Simulation summary

Compound & Symmetry & Functional & Vibrational free energy (50 K) [meV/atom] & Vibrational free energy (100 K) [meV/atom] & Vibrational free energy (200 K) [meV/atom] & Vibrational free energy (298 K) [meV/atom] & Vibrational free energy (600 K) [meV/atom] & Vibrational free energy (1000 K) [meV/atom] \\
\hline
La$_{2}$OSe$_{2}$ & P2$_{1}$/c & r2SCAN meta-GGA & 29 & 25 & 4 & -28 & -169 & -415 \\
Ag$_{2}$Al$_{2}$SeS$_{3}$ & C2 & r2SCAN meta-GGA & 39 & 34 & 14 & -15 & -146 & -378 \\
KSbSeS & P$\bar{1}$ & r2SCAN+rVV10 & 24 & 18 & -7 & -44 & -200 & -467 \\
PbTeF$_{6}$ & P2$_{1}$/c & r2SCAN meta-GGA & 42 & 38 & 19 & -9 & -135 & -359 \\
Al$_{2}$VCl$_{8}$ & C2/c & r2SCAN+U+rVV10 & 40 & 35 & 17 & -11 & -139 & -367 \\
Y2Ni2Ga & Immm & r2SCAN meta-GGA & 25 & 20 & -2 & -35 & -181 & -435 \\
NaSrP3O9 & P-1 & r2SCAN meta-GGA & 92 & 90 & 82 & 67 & -11 & -165 \\
orthorhombic TaCoSr$_4$O$_8$ & Cmmm, #65 & r2SCAN+U & 58 & 57 & 46 & 27 & -69 & -252 \\